Computed values

| Compound | Symmetry | Theory | Remark | Result |
|---|---|---|---|---|
| trigonal MgSiNSb | P3m1, No. 156 | SevenNet-0+D3(BJ) (machine-learned potential) | doubtful: it relaxed to a cell whose proportions differ from the given one's by over 8% | unit cell volume 74.60 Å³; number of atoms in the cell 4 |
| cubic PtSbSe | P2_13, No. 198 | DFT-r2SCAN | - | conventional cell volume (12 atoms) 261.1 Å³ |
| trigonal Sc4Pb2CN2 | P-3m1, No. 164 | DFT-r2SCAN | - | unit cell volume 156.6 Å³; number of formula units Z 1 |
| hexagonal CoCN2 (cobalt cyanamide) | P6_3/mmc, No. 194 | DFT (LDA) | - | volume of the conventional unit cell (8 atoms) 66.05 Å³ |